DFT results

HSE predicts that Ta2Ca4O9 (P-3c1) has a computed band gap of 6.28 eV.
HSE predicts that a substitutionally disordered alloy of Mo0.95Ru0.05S2 (R3m) has a computed band gap of 1.03 eV.
LDA predicts that HgCd2Zn3Te6 (P3m1) (remark: doubtful: the gap is so narrow that the bands may be crossed or inverted) has a computed band gap of 0.12 eV.
r2SCAN+U gives NiMgSi2O6 (Pbca) a computed band gap of 4.03 eV.
r²SCAN gives Zr2MnIr2CuAl2 (P-4m2) a computed band gap of 0.00 eV.
LDA gives Al2Pd5Y (I4/mmm) a computed band gap of 0.00 eV.
HSE predicts that Sn2PtPdMg2Li2 (P-4m2) has a computed band gap of 0.00 eV.
vdW-DF2 gives ordered Na0.5Li0.5PbCl3 (R3) (fixed NaLiSn2Cl6 cell) a computed band gap of 3.80 eV.
r2SCAN+U predicts that Mo6Fe4Zn3O24 (P-1) has a computed band gap of 1.21 eV.
HSE predicts that C18H10F2N2O (P-1) has a computed band gap of 3.78 eV.
HSE predicts that C2H10AlB5N2O10 (Pc) has a computed band gap of 7.20 eV.
LAK predicts that Tl3AsS4 (Pnma) (r2SCAN+rVV10 optimized structure) has a computed band gap of 1.99 eV. Experimentally, it has a band gap of 1.8 eV.
HSE gives SrSb2 (Pnma) a computed band gap of 0.00 eV.
GGA-PBEsol gives Ga2B2P3Sb (R3m) (+3% biaxial strain in the (0001) plane) a computed band gap of 0.26 eV.
GGA-PBEsol gives MgSr2Sb2 (Cmc21) (under uniaxial strain of -0.8% in the [001] direction) a computed band gap of 0.72 eV.
r2SCAN+D4 predicts that Nb2O3I4 (C2/c) has a computed band gap of 0.83 eV.